Calculated properties

compound & symmetry & method & result \\
\hline
Ag2Zn3Al & R-3m & r²SCAN & unit-cell volume (hexagonal axes, Z = 3) 278.1 Å³ \\
rhombohedral Ag₃CuS₂ & R3̄m, #166 & r²SCAN & unit cell volume (hexagonal axes, Z = 3) 435.9 Å³ \\
K3NaAg2SbBi & Pm & SevenNet-l3i5 (machine-learned potential) & conventional cell volume (Z = 1) 275.2 Å³ \\
orthorhombic LaLu₂O₄Cl & Cmcm, #63 & GGA-PBE & unit cell volume 519.4 Å³; number of formula units Z 4 \\
triclinic Zn₃Sn & P1̄, #2 & r²SCAN & volume of the conventional unit cell 154.3 Å³; number of atoms in the cell 8 \\
orthorhombic ZrNiH₂ & Cmmm, #65 & PET-OMat-S (machine-learned potential) & unit cell volume (16 atoms) 143.2 Å³; volume per atom 8.950 Å³ \\
monoclinic CuZn(OH)₃Cl & P2₁/m, #11 & r2SCAN+U+rVV10 & unit-cell volume (Z = 2) 195.3 Å³ \\
rhombohedral Ge & R3̄m, #166 & SevenNet-0 (machine-learned potential) & unit cell volume (hexagonal axes, 3 atoms) 58.61 Å³ \\
cubic PdGa₂ & Fm3̄m, #225 & r²SCAN & cell volume V 207.5 Å³; number of formula units Z 4; volume per atom 17.30 Å³ \\
SnSi2 & Fm-3m & DFT-LDA & volume of the conventional unit cell 263.9 Å³; number of formula units Z 4 \\
rhombohedral CsInCl₂ & R3̄m, #166 & GGA-PBEsol & unit cell volume (hexagonal axes) 428.4 Å³; number of atoms in the cell 12 \\
GaAl7 & Cmmm & GGA-PBEsol & cell volume V 262.1 Å³; number of formula units Z 2; volume per atom 16.38 Å³ \\